With PBEsol, we obtain for Ti7In2B12 [Fmm2] a unit cell volume (Z = 4) of 840.8 Å³. With r2SCAN+rVV10, we obtain for BABF [P-62c] a unit cell volume of 190.4 Å³ and a number of formula units Z of 2. Calculations on KInW2O8 [P-3m1] with r2SCAN yield a unit cell volume (Z = 1) of 213.6 Å³ and a volume per atom of 17.80 Å³. Calculations on SrCaGe (strontium calcium germanide) [P-62m] with r2SCAN yield a unit cell volume of 275.7 Å³, a number of atoms in the cell of 9 and a volume per atom of 30.63 Å³. With SevenNet-l3i5 (machine-learned potential), we obtain for intermetallic Cu<sub>2</sub>AgSn<sub>2</sub> [P3m1] a unit cell volume (5 atoms) of 95.70 Å³. With EAM (force field), we obtain for Ti3Ta6MoW2 [Immm] a unit cell volume of 413.6 Å³, a number of formula units Z of 2 and a volume per atom of 17.24 Å³. Calculations on Ta2Ir [I4/mmm] with PBEsol yield a unit cell volume of 99.10 Å³, a number of atoms in the cell of 6 and a volume per atom of 16.52 Å³. Calculations on BaNa4Y4 [I4/mmm] with PET-OMat-S (machine-learned potential) yield a unit cell volume of 642.0 Å³ and a number of formula units Z of 2.